| formula | method | volume of the unit cell (Z = 4) [Å³] |
|---|---|---|
| fluorite PuO$_{2}$ | r²SCAN | 157.8 |